Q: What does r²SCAN give for Y2NiPt2 (space group No. 71)?
A: The magnetization is 0.048 T and the spin polarization at EF is -6 %.

Q: What does r²SCAN give for the Hf2AlSi2(110) surface (space group No. 71) (terminated by half a layer of Al, with Si beneath)?
A: The surface formation energy is 1.49 J m-2.

Task: estimate the r²SCAN result for FrSc(CO3)2 (space group C2/c).
Answer: energy above the convex hull 0.0 meV/atom, ρ 4.33 g cm⁻³ and SOC-corrected formation energy -2.219 eV atom⁻¹

Task: estimate the r²SCAN result for Ba4Cu3O6Se (space group No. 229).
Answer: absolute value of the nuclear quadrupole coupling constant of copper 3.56 MHz, highest zero-field quadrupole resonance frequency of the Cu nuclei 1.78 MHz, principal EFG component Vzz at the O site 13.8 ×10²¹ V/m², electric field gradient asymmetry η at the oxygen nucleus 0.00, absolute value of the nuclear quadrupole coupling constant of oxygen 8.57 MHz and highest zero-field quadrupole resonance frequency of the O nuclei 2.57 MHz